{"compound": "Au7Al", "space_group": "Fm-3m, No. 225", "method": "r2SCAN meta-GGA", "R(450 nm) [%]": 51, "R(550 nm) [%]": 57, "R(633 nm) [%]": 74, "R(650 nm) [%]": 76}
{"compound": "BiAlO3", "space_group": "Pnma, No. 62", "method": "r2SCAN meta-GGA", "V_zz(Bi) [×10²¹ V/m²]": -11.2, "EFG asymmetry parameter η at the Bi site": 0.01, "size of the Bi NMR quadrupolar coupling C_Q [MHz]": 115, "highest NQR transition frequency for Bi [MHz]": 19.1, "V_zz(Al) [×10²¹ V/m²]": 0.073, "EFG asymmetry parameter η at the Al site": 0.86}
{"compound": "Bi2InO4F", "space_group": "C2/m, No. 12", "method": "r2SCAN meta-GGA", "E_above_hull [meV/atom]": 51, "cohesive energy per atom [eV/atom]": 4.06, "density ρ [g/cm3]": 9.08, "DFT+SOC formation energy [eV/atom]": -1.537}
{"compound": "Pt3GeBi5", "space_group": "P31m, No. 157", "method": "r2SCAN+rVV10", "width of the hyperbolic frequency range [eV]": 0.00, "average interband dielectric loss factor ε″ over the 800–2500 nm band": 44}
{"compound": "BaSnF6", "space_group": "R-3", "system": "Ni on Sn's site", "method": "HSE06 hybrid DFT", "E(2−/4−) - E_VBM [eV]": 7.15, "E_CBM - E(2−/4−) [eV]": 0.69}
{"compound": "Ba2CN2Br2", "space_group": "C2/m, No. 12", "system": "(010) face, film thickness 6.9 Å", "method": "TASK", "surface ionisation energy [eV]": 4.52}
{"compound": "KMoO2F3", "space_group": "Imma", "method": "r2SCAN meta-GGA", "average QTAIM charge of K [e]": 0.93, "average QTAIM charge of Mo [e]": 2.91, "average QTAIM charge of O [e]": -0.85, "average QTAIM charge of F [e]": -0.71}
{"compound": "Na3MnCr2Se6", "space_group": "C2/m, No. 12", "method": "r2SCAN meta-GGA", "Mn 3d orbital occupancy per atom": 5.3, "normalized first moment of the occupied Mn 3d projected density of states about E_F [eV]": -3.46, "Cr 3d orbital occupancy per atom": 4.7, "normalized first moment of the occupied Cr 3d projected density of states about E_F [eV]": -2.37, "Se 4p orbital occupancy per atom": 4.9, "normalized first moment of the occupied Se 4p projected density of states about E_F [eV]": -2.87}
{"compound": "RbLuO2", "space_group": "R-3m, No. 166", "method": "r2SCAN+U ΔSCF, scaled to measurement", "estimated position of the lowest-energy 4f–5d absorption of trivalent cerium [eV]": 2.06}
{"compound": "VMnB", "space_group": "P-62m, No. 189", "method": "r2SCAN meta-GGA", "N(E_F) [per eV per atom]": 0.28}
{"compound": "CoGeS3", "space_group": "Cc, No. 9", "method": "r2SCAN meta-GGA", "maximum local moment m_max [μ_B]": 2.23, "magnetic polarization J [T]": 0.00, "FM stabilisation energy against the most favourable competing order [meV per magnetic atom]": -61}
{"compound": "Mn17Fe12", "space_group": "I-43m, No. 217", "method": "r2SCAN meta-GGA", "shear modulus of elasticity [GPa]": 63, "E [GPa]": 155}